First-principles data

V₃W₃Mo₂ intermetallic [Immm, orthorhombic] / DFT (r2SCAN) / C44: 138 GPa / C55: 86.3 GPa / C66: 66.2 GPa
Sn3S2BrCl [Cm] / DFT (PBEsol) (remark: doubtful) / average ε_∞: 9.462 / isotropically averaged refractive index n(λ → ∞): 3.076